Computed values

Task: estimate the r²SCAN result for Ba3FeAuO4 [I4/mcm].
Answer: total magnetic moment per atom 0.00 μ_B/atom

Q: What does r²SCAN+rVV10 give for TlCsO₂ [P4₁2₁2, #92]?
A: The total magnetic moment per atom is 0.00 μ_B/atom.

Q: What does r²SCAN+rVV10 give for Kochi's catalyst [C2/m, #12]?
A: The total magnetic moment per atom is 0.00 μ_B/atom.

Q: What does r²SCAN give for EuGe2-type strontium digermanide?
A: The total magnetic moment per atom is 0.00 μ_B/atom.

Q: What does r²SCAN+rVV10 give for ordered LiI₀.₅Cl₀.₅ [P3m1, #156]?
A: The total magnetic moment per atom is 0.00 μ_B/atom.

Task: estimate the r²SCAN result for AlGaPt [F-43m, #216].
Answer: total magnetic moment per atom 0.00 μ_B/atom

Task: estimate the r²SCAN result for NaIrS2 [R-3m].
Answer: total magnetic moment per atom 0.00 μ_B/atom

Task: estimate the r²SCAN+rVV10 result for Li₂Si [R-3m, #166].
Answer: total magnetic moment per atom 0.00 μ_B/atom